Calculated properties

Q: What does r2SCAN meta-GGA give for PtAu₅ in Cmmm, No. 65?
A: The permittivity at 633 nm (ε1) is -9.6 and the permittivity at 633 nm (ε2) is 14.

Q: What does r2SCAN meta-GGA give for Hf3In3Al2 in P-62m?
A: The permittivity at 633 nm (ε1) is 6.2 and the permittivity at 633 nm (ε2) is 22.

Task: estimate the r2SCAN meta-GGA result for La₂In₃Si in Pmm2, No. 25.
Answer: permittivity at 633 nm (ε1) -2.2 and permittivity at 633 nm (ε2) 15

Task: estimate the r2SCAN meta-GGA result for Zr3Rh2Cu in Cmmm.
Answer: permittivity at 633 nm (ε1) -8.6 and permittivity at 633 nm (ε2) 13